Calculated properties

At the DFT-r2SCAN level, Fe-site vanadium in L12 FePd3 (on 1 of 8 sublattice sites) shows a substitution energy of -0.47 eV.

At the DFT-r2SCAN level, AgAlP2S6 (Fdd2, no. 43) shows a mean phonon frequency (Ag) of 45 cm-1, a mean phonon frequency (Al) of 269 cm-1, a mean phonon frequency (P) of 413 cm-1 and a mean phonon frequency (S) of 249 cm-1.

At the r²SCAN shifted to the HSE06 gap level, AgCrSe4Ti (Ima2, no. 46) shows a calculated onset above band gap of 0.01 eV, an onset of direct absorption at 10 per μm of 1.09 eV, a direct absorption at 589 nm of 26 per μm and an efficiency of an ideal solar cell 0.5 μm thick by direct absorption of 17.8 %.

At the r²SCAN + SOC level, holes in LaInPO (R-3m) shows a Seebeck coefficient at 600 K (doping 1e+18 per cm³) of 677 μV/K, a Seebeck coefficient at 600 K (doping 1e+19 per cm³) of 479 μV/K, a Seebeck coefficient at 600 K (doping 1e+20 per cm³) of 282 μV/K and a Seebeck coefficient at 600 K (doping 1e+21 per cm³) of 104 μV/K.

At the DFT-r2SCAN level, CoGa3Sn2Y3 (P-62m, no. 189) shows a net magnetic moment of 0.07 μB/atom.

According to r²SCAN shifted to the HSE06 gap, Li2AgZnF6 (P1) has a refractive index at long wavelengths of 1.61, an electronic permittivity of 2.59, a refractive index at 589 nm of 1.66, a birefringence at long wavelengths of 0.174, a birefringence at 589 nm of 0.226 and a Abbe number of 10.

At the DFT-r2SCAN level, As2Mg3O8 (P21/c, no. 14) shows a strongest Raman line of 878 cm-1, a strongest Raman line percent of area of 27, a strongest Raman line efficiency of 66 ×10⁻⁹ per cm per sr, a total Raman efficiency of 250 ×10⁻⁹ per cm per sr and a mean electronic permittivity of 2.62.

At the DFT-r2SCAN level, Cu2Ga4Sr3 (C2/m, no. 12) shows an elastic constant (C11) of 69.4 GPa, an elastic constant (C12) of 33.5 GPa, an elastic constant (C13) of 31.3 GPa, an elastic constant (C22) of 89.4 GPa, an elastic constant (C23) of 36.3 GPa and an elastic constant (C33) of 70.0 GPa.

At the r²SCAN+rVV10 level, CdS(110) [F-43m] covered by CsPbCl3(110) [Pm-3m] shows a work of separation of 0.42 J/m², a shortest distance across of 2.62 Å and an interface dipole of -0.77 eV.

At the r²SCAN+rVV10 level, In2Pd (I4/mcm, no. 140) (remark: doubtful: it includes the strain energy of another functional's geometry) shows a formation energy of -0.44 eV/atom.

At the r²SCAN+rVV10 level, CuO5Se2 (3 1 0) (C2/c, no. 15) (Se (out of SeO2) termination above 3 O, 2 O (out of SeO2) and Cu2Se2, from the bulk band edges) shows a surface electron affinity of 4.35 eV.

According to r²SCAN+rVV10, ErGa (Cmcm, no. 63) has a volume of 22.6 Å³/atom.

According to r²SCAN+U, the O 1s core level of YVO3 (Pnma) has a binding energy from the valence band top of 529.87 eV.

At the DFT-r2SCAN level, Zn2Ta2O7 (P-1) shows a formation energy of -2.59 eV/atom.

At the DFT-r2SCAN level, Au2SnZn2 (I4/mmm, no. 139) shows an elastic constant (C11) of 97.3 GPa, an elastic constant (C12) of 91.9 GPa, an elastic constant (C13) of 74.5 GPa, an elastic constant (C33) of 190 GPa, an elastic constant (C44) of 25.1 GPa and an elastic constant (C66) of 27.6 GPa.

According to r²SCAN+rVV10, TeO2(100) [P41212] covered by TiSi2(010) [Cmcm] (remark: this method failed a lab check: work of separation) has a work of separation of 2.50 J/m².

According to r²SCAN+rVV10, C8H6Cl3NO (Pc, no. 7) has a formation energy of -0.23 eV/atom.

According to PET-OMAD-S (machine-learned potential), Ga2Ir3Sr (P6/mmm, no. 191) has a shear modulus (Hill average) of 77.63 GPa, a Young's modulus (Hill average) of 201.1 GPa, an elastic constant C11 of 247.7 GPa, an elastic constant C12 of 92.92 GPa, an elastic constant C13 of 128.4 GPa and an elastic constant C33 of 294.4 GPa.

At the DFT-PBEsol level, a (110) surface slab of AgRhTi4 (thickness ≈ 8 Å, Au substituted for the outermost Rh) shows a net magnetic moment of 0.29 μB/atom.

At the DFT-r2SCAN level, AlGa2Zn6 (P-1, no. 2) shows an elastic constant (C11) of 108 GPa, an elastic constant (C12) of 69.3 GPa, an elastic constant (C13) of 57.1 GPa, an elastic constant (C22) of 136 GPa, an elastic constant (C23) of 78.2 GPa and an elastic constant (C33) of 89.4 GPa.

At the DFT-r2SCAN level, ordered ZrAs0.5P0.5 (R3m, no. 160) shows a states at the Fermi level per eV per atom of its element (Zr 4d) of 0.30, a states at the Fermi level per eV per atom of its element (As 4s) of 0.002, a states at the Fermi level per eV per atom of its element (As 4p) of 0.019 and a states at the Fermi level per eV per atom of its element (P 3p) of 0.014.

At the r²SCAN+rVV10 level, R-3c ScBO3(10-14) on R-3m BaGeF6(01-12) shows a work of separation of 0.883 J/m², a shortest distance across of 2.18 Å and an interface dipole of 0.512 eV.

According to DFT-PBEsol, neutral interstitial Zr in Pd4Sb4Zr3 (P1, no. 1) (pure-element reservoirs, 33-atom supercell) has a formation energy of -1.53 eV.

At the DFT-r2SCAN level, Ge2Mn2Ni3 (P-4m2, no. 115) shows a net magnetic moment of 1.16 μB/atom.

At the DFT-r2SCAN level, CuOSSc (11-20) (R-3m, no. 166) (7.2 Å thin film) shows a surface energy of 0.81 J/m2.

According to SevenNet-l3i5 (machine-learned potential), AgBa2Ga (R3m, no. 160) has a lowest optical phonon at the zone centre (negative if imaginary) of 15.45 cm⁻¹.

At the r²SCAN+rVV10 level, amorphous Ge30Ga9Te31Se30 (remark: a learned potential made the glass) shows a density of 5.000 g/cm³, a Young's modulus of 24.482 GPa, a mean coordination of 2.858, a mean bond length of 2.543 Å and a formation energy of -0.148 eV/atom.

According to r²SCAN with HSE06 band edges, Li on Sr's site in SrMg3TiN4 (I41/a) (remark: further charges may be stable) has a transition level above valence band (0/-1) of 0.45 eV and a transition level below conduction band (0/-1) of 3.14 eV.

According to r²SCAN with HSE06 band edges, C on O's site in La2O2(SO4) (C2/c) (site 8f at 0.09 0.37 0.79) (remark: further charges may be stable) has a unpaired electrons (charge +4) of 0.00, a unpaired electrons (charge +2) of 0.00, a unpaired electrons (charge -1) of 1 and a unpaired electrons (charge -2) of 0.00.

At the DFT-r2SCAN level, Au4PdSr (F-43m, no. 216) shows a formation energy of -0.43 eV/atom.

At the DFT-r2SCAN level, YZn2Zr (P4/mmm, no. 123) shows a density of states within about 0.2 eV of the Fermi level of 0.723 states/eV per atom, a mean Fermi velocity of 2.695 10⁵ m/s, a Drude plasma energy (mean over directions) of 3.098 eV, a Drude plasma energy (in the basal plane) of 3.387 eV, a Drude plasma energy (along c) of 2.420 eV and a resistivity times mean free path, ρλ (mean over directions) of 17.44 10⁻¹⁶ Ω m².

According to r²SCAN+rVV10, BeCl4InRb (P21/m, no. 11) has an electrons per atom (filled shells, Rb 4p) of 6.0, a band centre from the valence band top (filled shells, Rb 4p) of -9.44 eV, an electrons per atom (filled shells, In 5s) of 1.9, a band centre from the valence band top (filled shells, In 5s) of -1.61 eV, an electrons per atom (filled shells, In 5p) of 0.7 and an electrons per atom (filled shells, Cl 3p) of 5.5.